Computed values

## TiZnTeO6 in P-31c, No. 163
r²SCAN results
electron effective mass in the ab plane: 0.79 m_e
electron m* (∥ c): 4.9 m_e

## Nd[B(OH)4](SO4)·2H2O in P21/m
r²SCAN+rVV10 results
electron mass parallel to the b-axis: 0.51 m_e
electron m* (∥ c): 0.55 m_e
electron effective mass perpendicular to the bc plane: 0.58 m_e

## Mo4Nd2TlLiO16 in C2/c, No. 15
r²SCAN results
electron mass parallel to the b-axis: 8.5 m_e
electron effective mass in a direction tilted 9 degrees from the a axis: 15 m_e
effective electron mass at 9° to the ab-plane normal: 30 m_e

## NaAtO2F2 in Cmcm, No. 63
r²SCAN results
electron m* (∥ c): 0.68 m_e
conduction-band effective mass along a: 1.4 m_e
electron mass parallel to the b-axis: 9.8 m_e

## potassium nickel(IV) periodate in P312, No. 149
r²SCAN results
electron effective mass in the ab plane: 3.6 m_e
electron m* (∥ c): 29 m_e

## sodium plutonium oxide Na2PuO4 in Pbam, No. 55
r²SCAN results
electron m* (∥ c): 1.1 m_e
conduction-band effective mass along a: 20 m_e

## yttrium mercury iodide Y2HgI6 in P-31m, No. 162
r²SCAN+rVV10 results
electron effective mass in the ab plane: 1.1 m_e
electron m* (∥ c): 1.3 m_e

## P4N4F8 in P21/c
r²SCAN+rVV10 results
electron effective mass in a direction tilted 5 degrees from the a axis: 0.55 m_e
electron mass parallel to the b-axis: 0.61 m_e
effective electron mass at 5° to the ab-plane normal: 0.63 m_e